Simulation summary

- Li₃(O₂)F (space group P6₃/mmc): rev-vdW-DF2 volume 8.3 Å³/atom
- SrTiO3 (space group R3c): r2SCAN density 5.10 g/cm³, cohesive energy 6.45 eV/atom [observed: SrTiO3 (Pm-3m): density = 5.12 g/cm³ (293 K)]
- HfS₃ (hafnium trisulfide) (space group P2₁/m), [100] axis strained by +3%, remaining dimensions unchanged: PET-OMat-S+D3(BJ) (machine-learned potential) lowest optical phonon at the zone centre (negative if imaginary) 59.15 cm⁻¹
- AlZn₃ (space group R3̄m), (0001)-plane biaxial strain: -3%: PET-OMat-S (machine-learned potential) energy relative to the unstrained cell 0.403 meV/atom, mean in-plane stress, positive in tension 0.066 GPa